Compound & Symmetry & Functional & Remark & Result \\
\hline
BeZnI3Br & P1 & rVV10 & - & volume of the conventional unit cell 205.6 Å³; number of atoms in the cell 6 \\
Au3CuNbAs3 & P3 & r²SCAN+rVV10 & - & volume of the conventional unit cell 440.6 Å³; number of formula units Z 3; volume per atom 18.36 Å³ \\
ZnBeSc2 & Fm-3m & r2SCAN meta-GGA & - & volume of the conventional unit cell 277.1 Å³; number of formula units Z 4 \\
BiTaO4 & I41/amd & LAK & - & volume of the conventional unit cell (Z = 4) 385.9 Å³ \\
Ta2Au3Cu3Se8 & R3m & HSE06 hybrid DFT & - & volume of the conventional unit cell (hexagonal axes) 1471 Å³; number of atoms in the cell 48 \\
Ag2CdGePo4 & I-4 & r²SCAN+rVV10 & - & volume of the conventional unit cell (16 atoms) 556.6 Å³ \\
FePd2Al3 & P-3m1 & HISS & not the ground state; doubtful & volume of the conventional unit cell 83.93 Å³; number of atoms in the cell 6; volume per atom 13.99 Å³ \\
MoReTa2S8 & Pmm2 & r²SCAN+D3(BJ) & - & volume of the conventional unit cell 221.6 Å³; number of formula units Z 1; volume per atom 18.47 Å³ \\